First-principles data

Rb2Te2 in P4/mbm, No. 127; r2SCAN+rVV10; enthalpy of formation -1.02 eV atom⁻¹
NaBF4 in Pnma, No. 62; r²SCAN; enthalpy of formation -3.17 eV atom⁻¹ [measured: NaBF4 (Cmcm): formation enthalpy -1844.7 kJ/mol (298 K)]
HI in P-421c, No. 114; r2SCAN+rVV10; enthalpy of formation 0.02 eV atom⁻¹
A15 Nb3Sb; r²SCAN; enthalpy of formation -0.36 eV atom⁻¹